First-principles data

- rhombohedral TiNiGe (space group R3m): r2SCAN crystallographic density Dx 6.85 g/cm^3, energy above the lowest-energy combination of other phases 34 meV atom⁻¹, DOS at the Fermi level 0.09 per eV per atom; vs experimental value: TiNiGe (NiTiSi type, Pnma): density = 7.11 g/cm³ (293 K, X-ray density, X-ray diffraction)
- rhombohedral Hf5CN4 (space group R-3m): r2SCAN principal component of the electric field gradient at the carbon site 0.37 ×10²¹ V/m², C quadrupolar asymmetry parameter ηQ 0.00
- monoclinic NiTc2O8 (space group C2/m): r2SCAN+U+rVV10 shifted to the HSE06 gap static refractive index n(0) 2.11, high-frequency dielectric constant 4.43, real part of the complex refractive index at 589 nm 2.19, long-wavelength refractive-index anisotropy 0.225, 589 nm birefringence 0.252, Abbe's number 18
- hexagonal ZrCu2Ga (space group P6_3/mmc), fixed ZrCu2Sn cell: PBEsol DOS near EF (about ±0.2 eV) 0.499 states/eV per atom
- rhombohedral ZnInAsSe (space group R3m): r2SCAN + spin-orbit coupling (remark: The undoped crystal's own electrons and holes change the coefficient by 10 μV/K or more up to 10¹⁹ per cm³ at 900 K, and the second set's often at heavier doping and lower temperature too. Those values hang on the gap, and on giving electrons and holes the same relaxation time. r2SCAN usually makes a gap too narrow. HSE06 gives these bands a gap of 0.90 eV) undoped electrical conductivity over relaxation time at 300 K 2.1e-05 ×10¹⁸ per Ω m s, undoped electrical conductivity over relaxation time at 600 K 0.012 ×10¹⁸ per Ω m s, undoped electrical conductivity over relaxation time at 900 K 0.13 ×10¹⁸ per Ω m s
- rhombohedral bismuth sulphide (Bi2S3) (space group R-3m): r2SCAN+rVV10 principal component of the electric field gradient at the bismuth site 3.05 ×10²¹ V/m², Bi quadrupolar asymmetry parameter ηQ 0.00, abs(CQ) for Bi 31.1 MHz, highest Bi NQR frequency 5.19 MHz
- orthorhombic Mn2UPuO8 (space group Cmmm): HSE06 theoretical Eg (one spin channel) 3.99 eV
- hexagonal Ta4ZnC2P (space group P-6m2): HSEsol lowest zone-centre optic mode frequency (negative when imaginary) 79.48 cm⁻¹
- orthorhombic TiFe6Al6 (space group Immm): r2SCAN D(EF) 0.36 per eV per atom
- cubic CrTeS (space group F-43m): r2SCAN D(EF) 0.53 per eV per atom
- triclinic Mn5Nb(PO4)6 (space group P1): r2SCAN+U electron effective mass m* 2.60 m_e
- rhombohedral Li4RaBi2 (space group R-3m): r2SCAN+rVV10 shifted to the HSE06 gap static refractive index n(0) 3.15, high-frequency dielectric constant 9.95, real part of the complex refractive index at 589 nm 4.04, long-wavelength refractive-index anisotropy 0.152, 589 nm birefringence 0.265, photon energy hν at the 1 per micron onset of direct absorption 1.23 eV